Simulation summary

Zr2AlSi (space group Pmmn) was studied in r²SCAN, where its reflectance (450 nm) equals 46 %, its reflectance (550 nm) equals 49 %, its reflectance (633 nm) equals 48 % and its reflectance (650 nm) equals 48 %.
Within r²SCAN, Ir$_5$Nb$_4$Zr (space group P4/mmm, #123) is found to have a reflectance (450 nm) of 61 %, a reflectance (550 nm) of 56 %, a reflectance (633 nm) of 51 % and a reflectance (650 nm) of 50 %.
RhV$_2$Nb (space group P4$_2$/mmc, #131) was studied in r²SCAN, where its reflectance (450 nm) equals 62 %, its reflectance (550 nm) equals 68 %, its reflectance (633 nm) equals 69 % and its reflectance (650 nm) equals 69 %.
GaPtScSi (space group Cmc2$_1$, #36) was studied in r²SCAN, where its reflectance (450 nm) equals 51 %, its reflectance (550 nm) equals 52 %, its reflectance (633 nm) equals 53 % and its reflectance (650 nm) equals 53 %.
Within r²SCAN, Pd5Pt2Al (space group Pbam) is found to have a reflectance (450 nm) of 64 %, a reflectance (550 nm) of 68 %, a reflectance (633 nm) of 72 % and a reflectance (650 nm) of 72 %.
PdY$_4$SeS$_2$ (space group P2/m, #10) was studied in r²SCAN, where its reflectance (450 nm) equals 34 %, its reflectance (550 nm) equals 36 %, its reflectance (633 nm) equals 41 % and its reflectance (650 nm) equals 41 %.
Y5Te5S2 (space group C2/m) was studied in r2SCAN+rVV10, where its reflectance (450 nm) equals 33 %, its reflectance (550 nm) equals 27 %, its reflectance (633 nm) equals 24 % and its reflectance (650 nm) equals 24 %.
Within r2SCAN+rVV10, AgTe$_2$Se$_3$ (space group Immm, #71) is found to have a reflectance (450 nm) of 75 %, a reflectance (550 nm) of 72 %, a reflectance (633 nm) of 70 % and a reflectance (650 nm) of 70 %.
Within r²SCAN, BiPd$_2$Sc (space group Fm$\bar{3}$m, #225) is found to have a reflectance (450 nm) of 38 %, a reflectance (550 nm) of 46 %, a reflectance (633 nm) of 59 % and a reflectance (650 nm) of 61 %.
BiPd$_3$ (space group I4/mmm, #139) was studied in r²SCAN, where its reflectance (450 nm) equals 57 %, its reflectance (550 nm) equals 60 %, its reflectance (633 nm) equals 59 % and its reflectance (650 nm) equals 59 %.
BiAu$_7$Sr$_2$ (space group P$\bar{4}$m2, #115) was studied in r²SCAN, where its reflectance (450 nm) equals 45 %, its reflectance (550 nm) equals 53 %, its reflectance (633 nm) equals 63 % and its reflectance (650 nm) equals 63 %.
AgCaSb (space group P6$_3$/mmc, #194) was studied in r2SCAN+rVV10, where its reflectance (450 nm) equals 58 %, its reflectance (550 nm) equals 55 %, its reflectance (633 nm) equals 49 % and its reflectance (650 nm) equals 48 %.
Within r²SCAN, Ca5AuPb4 (space group P4/mmm) is found to have a reflectance (450 nm) of 36 %, a reflectance (550 nm) of 64 %, a reflectance (633 nm) of 74 % and a reflectance (650 nm) of 75 %.
Within r2SCAN+rVV10, La$_4$PSeS$_2$ (space group P2/m, #10) is found to have a reflectance (450 nm) of 22 %, a reflectance (550 nm) of 11 %, a reflectance (633 nm) of 12 % and a reflectance (650 nm) of 18 %.
Sn$_2$Sc$_2$Y$_2$O (space group I4/mmm, #139) was studied in r²SCAN, where its reflectance (450 nm) equals 37 %, its reflectance (550 nm) equals 48 %, its reflectance (633 nm) equals 46 % and its reflectance (650 nm) equals 45 %.
Ni$_2$PrSi$_2$ (space group I4/mmm, #139) was studied in r²SCAN, where its reflectance (450 nm) equals 38 %, its reflectance (550 nm) equals 33 %, its reflectance (633 nm) equals 42 % and its reflectance (650 nm) equals 44 %.
Within r²SCAN, CuNdGe$_2$ (space group Cmcm, #63) is found to have a reflectance (450 nm) of 52 %, a reflectance (550 nm) of 57 %, a reflectance (633 nm) of 60 % and a reflectance (650 nm) of 60 %.
Ag$_2$Mg$_5$Sr (space group Immm, #71) was studied in r²SCAN, where its reflectance (450 nm) equals 74 %, its reflectance (550 nm) equals 76 %, its reflectance (633 nm) equals 78 % and its reflectance (650 nm) equals 78 %.
Within r²SCAN, Ni$_6$BP$_2$ (space group P$\bar{6}$2m, #189) is found to have a reflectance (450 nm) of 56 %, a reflectance (550 nm) of 55 %, a reflectance (633 nm) of 53 % and a reflectance (650 nm) of 53 %.
Zn$_2$Co$_5$SiB$_2$ (space group P4/mbm, #127) was studied in r²SCAN, where its reflectance (450 nm) equals 41 %, its reflectance (550 nm) equals 47 %, its reflectance (633 nm) equals 53 % and its reflectance (650 nm) equals 54 %.
SrBaAs$_3$ (space group Cmmm, #65) was studied in r2SCAN+rVV10, where its reflectance (450 nm) equals 35 %, its reflectance (550 nm) equals 24 %, its reflectance (633 nm) equals 23 % and its reflectance (650 nm) equals 24 %.
Within r²SCAN, SnAu$_4$Ag$_4$ (space group I4/mmm, #139) is found to have a reflectance (450 nm) of 61 %, a reflectance (550 nm) of 74 %, a reflectance (633 nm) of 81 % and a reflectance (650 nm) of 82 %.
Ag$_3$Rh$_2$Mg$_3$ (space group P$\bar{6}$2m, #189) was studied in r²SCAN, where its reflectance (450 nm) equals 56 %, its reflectance (550 nm) equals 54 %, its reflectance (633 nm) equals 63 % and its reflectance (650 nm) equals 64 %.
YIr6Ge3Si (space group P-6m2) was studied in r²SCAN, where its reflectance (450 nm) equals 45 %, its reflectance (550 nm) equals 47 %, its reflectance (633 nm) equals 50 % and its reflectance (650 nm) equals 50 %.